Simulation summary

Compound & Space group & Case & Functional & Result \\
\hline
Sr2Zn5Ge3 & Ibam, no. 72 & - & r²SCAN & shortest Zn–Ge bond length 2.53 angstrom; shortest Sr–Ge bond length 3.27 angstrom \\
Pd7CuP2 & I4/mmm, no. 139 & - & r²SCAN & imaginary part of the interband dielectric function at 0.5 eV 74; imaginary part of the interband dielectric function at 0.75 eV 42; imaginary part of the interband dielectric function at 1 eV 36; imaginary part of the interband dielectric function at 1.25 eV 28; imaginary part of the interband dielectric function at 1.5 eV 17; imaginary part of the interband dielectric function at 2 eV 15 \\
Hf3ZrC4 & Pm-3m & - & r²SCAN & L* (CIELAB colour) 72; a* 1; CIE b* 4; chroma (C*ab) 4 \\
Sn3As4 & P-43m, no. 215 & p-type carriers & HSE06 + spin-orbit coupling & maximum power factor divided by relaxation time at 300 K 29 ×10¹⁰ W/(m K² s); maximum power factor divided by relaxation time at 600 K 64 ×10¹⁰ W/(m K² s); maximum power factor divided by relaxation time at 900 K 100 ×10¹⁰ W/(m K² s) \\